DFT results

Task: estimate the r²SCAN result for rhombohedral Ba4TiIr3O12 (R-3m, No. 166).
Answer: calculated E_g 0.00 eV

Q: What does HSE give for La3Co2O9 (Cc)?
A: The calculated E_g is 1.90 eV.

Task: estimate the r2SCAN+rVV10 result for trigonal Ca2Bi2Se5 (P-3m1, No. 164).
Answer: calculated E_g 1.20 eV

Q: What does optB88-vdW give for tetragonal RbNaLi2S2 (P4mm, No. 99)?
A: The calculated E_g is 2.38 eV.